Calculated properties

1. Nb2PtGa3 (P63/mmc, hexagonal): r²SCAN elastic modulus c11 293 GPa, elastic modulus c12 115 GPa, elastic modulus c13 129 GPa, elastic modulus c33 340 GPa, elastic modulus c44 88.3 GPa
2. K2Se2O7 (C2/c, monoclinic): r²SCAN elastic modulus c46 -2.1 GPa
3. Ag2CdSiSe4 (I-42m, tetragonal): r2SCAN+rVV10 elastic modulus c11 68.9 GPa, elastic modulus c12 52.0 GPa, elastic modulus c13 50.9 GPa, elastic modulus c33 71.9 GPa, elastic modulus c44 13.5 GPa, elastic modulus c66 20.9 GPa
4. LaZrAl4 (F-43m, cubic): r²SCAN elastic modulus c11 182 GPa, elastic modulus c12 43.5 GPa, elastic modulus c44 53.6 GPa
5. La2NiCu (P21/m, monoclinic): r²SCAN elastic modulus c44 6.3 GPa, elastic modulus c55 9.7 GPa, elastic modulus c66 11.7 GPa, elastic modulus c15 -0.8 GPa, elastic modulus c25 2.5 GPa, elastic modulus c35 -6.3 GPa
6. PtGeO4 (P2/m, monoclinic): r²SCAN elastic modulus c44 150 GPa, elastic modulus c55 251 GPa, elastic modulus c66 137 GPa, elastic modulus c15 -45.8 GPa, elastic modulus c25 63.1 GPa, elastic modulus c35 -35.7 GPa
7. double perovskite Sr2CaWO6 (P21/c, monoclinic): r²SCAN elastic modulus c44 70.2 GPa, elastic modulus c55 62.5 GPa, elastic modulus c66 72.3 GPa, elastic modulus c15 2.1 GPa, elastic modulus c25 -8.7 GPa, elastic modulus c35 11.3 GPa
8. YTiAu6 (Pmm2, orthorhombic): r²SCAN elastic modulus c11 208 GPa, elastic modulus c12 104 GPa, elastic modulus c13 95.8 GPa, elastic modulus c22 148 GPa, elastic modulus c23 117 GPa, elastic modulus c33 210 GPa
9. ZnIn2O4 (Pnma, orthorhombic): r²SCAN elastic modulus c44 14.2 GPa, elastic modulus c55 57.7 GPa, elastic modulus c66 42.7 GPa
10. Rb3FeO3 (C2/m, monoclinic): r2SCAN+U elastic modulus c44 16.3 GPa, elastic modulus c55 24.6 GPa, elastic modulus c66 10.9 GPa, elastic modulus c15 -4.4 GPa, elastic modulus c25 -0.3 GPa, elastic modulus c35 2.4 GPa
11. BaFeSi4O10 (P21212): r2SCAN+U elastic modulus c44 29.8 GPa, elastic modulus c55 15.2 GPa, elastic modulus c66 52.2 GPa
12. Ba2Gd2Si4O13 (C2/c): r²SCAN elastic modulus c44 66.5 GPa, elastic modulus c55 48.7 GPa, elastic modulus c66 49.4 GPa, elastic modulus c15 -19.8 GPa, elastic modulus c25 -2.7 GPa, elastic modulus c35 -11.8 GPa
13. ScRuSi2 (Pnma): r²SCAN elastic modulus c44 72.6 GPa, elastic modulus c55 78.6 GPa, elastic modulus c66 67.5 GPa
14. Hf4S (P2/c, monoclinic): r²SCAN elastic modulus c11 200 GPa, elastic modulus c12 80.2 GPa, elastic modulus c13 75.2 GPa, elastic modulus c22 222 GPa, elastic modulus c23 77.1 GPa, elastic modulus c33 210 GPa
15. Li2SiO3 (Cmc21, orthorhombic): r²SCAN elastic modulus c11 159 GPa, elastic modulus c12 47.2 GPa, elastic modulus c13 48.0 GPa, elastic modulus c22 141 GPa, elastic modulus c23 47.0 GPa, elastic modulus c33 157 GPa
16. Ba3Sr4In4 (Immm, orthorhombic): r²SCAN elastic modulus c11 39.2 GPa, elastic modulus c12 18.0 GPa, elastic modulus c13 8.2 GPa, elastic modulus c22 24.4 GPa, elastic modulus c23 12.5 GPa, elastic modulus c33 43.9 GPa
17. α-cristobalite-type BeF2: r²SCAN elastic modulus c11 36.6 GPa, elastic modulus c12 6.4 GPa, elastic modulus c13 -5.6 GPa, elastic modulus c33 24.7 GPa, elastic modulus c44 38.8 GPa, elastic modulus c66 16.2 GPa
18. Hf2(PO4)2(SO4) (Cc, monoclinic): r²SCAN elastic modulus c46 -13.6 GPa
19. Sc3Ni4Ge4 (Immm, orthorhombic): r²SCAN elastic modulus c44 78.2 GPa, elastic modulus c55 77.9 GPa, elastic modulus c66 92.0 GPa
20. NbRh4Pt4 (I4/mmm, tetragonal): r²SCAN elastic modulus c11 446 GPa, elastic modulus c12 154 GPa, elastic modulus c13 206 GPa, elastic modulus c33 403 GPa, elastic modulus c44 159 GPa, elastic modulus c66 102 GPa
21. La8Cu3O16 (P1, triclinic): r²SCAN elastic modulus c24 4.7 GPa, elastic modulus c25 13.2 GPa, elastic modulus c26 -6.5 GPa, elastic modulus c34 -1.3 GPa, elastic modulus c35 -4.1 GPa, elastic modulus c36 10.9 GPa
22. Cu2HgSnTe2S2 (Fmm2, orthorhombic): r2SCAN+rVV10 elastic modulus c44 18.6 GPa, elastic modulus c55 28.0 GPa, elastic modulus c66 12.0 GPa
23. Ba5Ga3Al2Sn (P-6m2, hexagonal): r²SCAN elastic modulus c11 59.8 GPa, elastic modulus c12 13.8 GPa, elastic modulus c13 15.1 GPa, elastic modulus c33 63.4 GPa, elastic modulus c44 16.8 GPa
24. ScZnSi (Pnma, orthorhombic): r²SCAN elastic modulus c44 76.9 GPa, elastic modulus c55 67.0 GPa, elastic modulus c66 77.4 GPa
25. Y2Ru2Ge2C (C2/m): r²SCAN elastic modulus c44 92.7 GPa, elastic modulus c55 55.1 GPa, elastic modulus c66 56.6 GPa, elastic modulus c15 12.4 GPa, elastic modulus c25 12.6 GPa, elastic modulus c35 -14.5 GPa
26. Sr6Sc2Al4O15 (C2, monoclinic): r²SCAN elastic modulus c44 75.6 GPa, elastic modulus c55 80.0 GPa, elastic modulus c66 61.4 GPa, elastic modulus c15 -3.4 GPa, elastic modulus c25 3.2 GPa, elastic modulus c35 -2.1 GPa
27. LaCu2Sb2O4S2 (I4/mmm, tetragonal): r2SCAN+rVV10 elastic modulus c11 158 GPa, elastic modulus c12 70.9 GPa, elastic modulus c13 38.0 GPa, elastic modulus c33 97.7 GPa, elastic modulus c44 23.1 GPa, elastic modulus c66 70.1 GPa
28. MgVIr2 (P4/mmm): r²SCAN elastic modulus c11 368 GPa, elastic modulus c12 98.4 GPa, elastic modulus c13 150 GPa, elastic modulus c33 216 GPa, elastic modulus c44 124 GPa, elastic modulus c66 96.6 GPa
29. Ca3RhC4 (C2/m, monoclinic): r²SCAN elastic modulus c11 225 GPa, elastic modulus c12 8.5 GPa, elastic modulus c13 46.4 GPa, elastic modulus c22 128 GPa, elastic modulus c23 47.6 GPa, elastic modulus c33 111 GPa
30. Hf3RhC (Cmcm, orthorhombic): r²SCAN elastic modulus c11 276 GPa, elastic modulus c12 140 GPa, elastic modulus c13 106 GPa, elastic modulus c22 249 GPa, elastic modulus c23 142 GPa, elastic modulus c33 268 GPa
31. YBiFe6(BO3)8 (P2): r2SCAN+U elastic modulus c46 -26.7 GPa
32. Ca4ScIn5 (P4/mmm): r²SCAN elastic modulus c11 56.2 GPa, elastic modulus c12 35.7 GPa, elastic modulus c13 36.4 GPa, elastic modulus c33 54.5 GPa, elastic modulus c44 42.8 GPa, elastic modulus c66 43.0 GPa